## amorphous La0.62Al0.22Si0.16O1.58
HSE06 results
remark: a learned potential made the glass
calculated Eg (with band tails): 5.330 eV

## Ag3NiF6 in P21/c
r2SCAN+U results
bandgap pressure coefficient αP: 10.7 meV/GPa
calculated band gap volume deformation potential: -0.81 eV
calculated logarithmic volume derivative of the minimum direct bandgap: -0.74 eV
logarithmic volume derivative of the magnetic moment: 0.10
bulk modulus B: 75.8 GPa

## (110) MnRh2Al surface in Fm-3m, 6.3 Å thick
r2SCAN results
net spin moment: 1.15 μB/atom

## ruthenium monosilicide (110)/iron(110) interface
r2SCAN+rVV10 results
ideal work of separation: 4.49 J/m2
adhesion energy Wad (capped at twice the metal's surface energy): 4.49 J/m2
contact angle θ: 54 degrees
vertical distance across the interface: 1.99 Å

## aluminum nitride (AlN), substitutional Ag impurity at the Al site (Ag_Al)
DD-RSH-CAM results
0–0 transition energy for electron capture starting from charge state -1: 3.43 eV
Franck–Condon relaxation energy on electron trapping by the -1 charge state: 0.63 eV
mean phonon energy ħω for electron capture at q = -1: 77 meV
lower bound on the electron–phonon coupling strength (Huang–Rhys S) for electron capture at defect charge -1: 8.1
classical barrier for nonradiative electron capture in the -1 charge state: 3.15 eV
peak emission energy Eem for electron capture at charge -1 (if radiative): 2.81 eV

## Ba2H3Br in P-3m1
r2SCAN results
formation energy relative to the convex hull: 0.0 meV per atom
cohesive energy of the solid: 3.23 eV/atom
ρ_calc: 4.53 g/cm^3

## CdIn2GeN4 in I-42m, holes
HSE06 + spin-orbit coupling results
absolute Seebeck coefficient S(T = 600 K) at doping level N = 1e+18 cm⁻³: 760 μV K⁻¹
absolute Seebeck coefficient S(T = 600 K) at doping level N = 1e+19 cm⁻³: 562 μV K⁻¹
absolute Seebeck coefficient S(T = 600 K) at doping level N = 1e+20 cm⁻³: 369 μV K⁻¹
absolute Seebeck coefficient S(T = 600 K) at doping level N = 1e+21 cm⁻³: 192 μV K⁻¹

## V2GaC MAX phase
r2SCAN+rVV10 results
calculated E_gap: 0.00 eV

## LiInSi2O6 in C2/c
r2SCAN results
1D u_rms(Li) at 298 K: 0.118 Å
1D u_rms(In) at 298 K: 0.067 Å
1D u_rms(Si) at 298 K: 0.065 Å
1D u_rms(O) at 298 K: 0.086 Å

## Mg4Pt3Zn in I4/mmm
r2SCAN results
ħω_p (intraband, unscreened): 6.28 eV
minimum Drude plasma frequency over polarization directions: 5.97 eV
lowest plasmon frequency: 12.82 eV
plasmonic quality factor −ε1/ε2 at 633 nm: 1.1
fraction of incident sunlight absorbed by an opaque specimen: 24 %
daylight transmission at 10 nm thickness: 29 %

## Na4Ag2SbP in Amm2
r2SCAN results
average Bader volume of Na: 10.6 Å^3
average Bader volume of Ag: 29.5 Å^3
average Bader volume of Sb: 50.0 Å^3
average Bader volume of P: 39.6 Å^3

## P6/mmm iron monostannide (0001) on F-43m cadmium telluride (111)B
r2SCAN+rVV10 results
remark: this method failed a lab check: work of separation
ideal work of separation: 1.42 J/m2

## SmRh3C in Pm-3m, (110) surface, ending in SmRhC over 2 Rh
r2SCAN results
work function: 3.24 eV

## Fe4Rh5Pt in P4/mmm
r2SCAN results
average QTAIM charge of Fe: 0.70 e
average QTAIM charge of Rh: -0.49 e
average QTAIM charge of Pt: -0.33 e

## rubidium tetrafluoroborate (RbBF4) in Pnma
r2SCAN results
elastic stiffness C11: 33.1 GPa
elastic stiffness C12: 21.1 GPa
elastic stiffness C13: 9.7 GPa
elastic stiffness C22: 28.1 GPa
elastic stiffness C23: 11.2 GPa
elastic stiffness C33: 37.2 GPa

## RbPtO6I in P312
SevenNet-0 (machine-learned potential) results
mean atomic volume: 17.3 A^3/atom

## LiAgPb2I6 in R3
r2SCAN results
calculated E_gap: 2.79 eV

## LaIr5/SiGe(110)
r2SCAN results
interfacial energy σ: -1.04 J/m2

## CaAl2Br8 in C2/m
r2SCAN+rVV10 results
electron band mass: 0.47 m_e

## Fe6Ga2Al in C2/m
r2SCAN + spin-orbit coupling results
spin magnetisation: 1.57 T

## Ba2OSe in P4/nmm
r2SCAN+rVV10 results
formation energy relative to the convex hull: 29 meV per atom
cohesive energy of the solid: 5.08 eV/atom
ρ_calc: 5.28 g/cm^3

## Ca2FeSn2 in C2/m
r2SCAN results
plasma energy ħω_p: 0.78 eV
RMS Fermi velocity: 1.68 ×10⁵ m/s
resistivity–mean free path product (ρλ): 146 ×10⁻¹⁶ Ω m²
minimum plasma frequency: 0.74 eV
ħω_p (max): 0.83 eV
product of bulk resistivity and mean free path (ρ0λ) along the optimal axis: 121 ×10⁻¹⁶ Ω m²

## Fm-3m germanium telluride (110) on P4mm barium titanate (100)
r2SCAN+rVV10 results
ideal work of separation: 0.724 J/m2
d_min (film–substrate): 1.90 Å
dipole-induced potential shift at the interface: 0.443 eV

## Y4Mn7Ge6 in Im-3m
r2SCAN results
nearest-neighbour bond length d(Mn–Ge): 2.66 Å
nearest-neighbour bond length d(Y–Mn): 3.02 Å